Simulation summary

Task: estimate the r²SCAN shifted to the HSE06 gap with spin–orbit coupling result for triclinic NaPb₂AlF₈ [#2].
Answer: onset of direct absorption at 1 per μm 5.80 eV, calculated onset above band gap 0.11 eV, onset of direct absorption at 10 per μm 5.95 eV, direct absorption at 589 nm 0.00 per μm and efficiency of an ideal solar cell 0.5 μm thick by direct absorption 0.0 %

Q: What does hybrid DFT (HSE06) give for orthorhombic CuInSSe [#24]?
A: The volume is 23.1 Å³ per atom.

Q: What does r²SCAN+D3(BJ) give for trigonal Sn₂TiS₃Se₃ [#156] (at 2 GPa)?
A: The lowest optical phonon at the zone centre (negative if imaginary) is 26.05 cm⁻¹.

Task: estimate the DFT (r2SCAN) result for Mg7Nb2O6N3 [P-3m1].
Answer: volume 9.8 Å³ per atom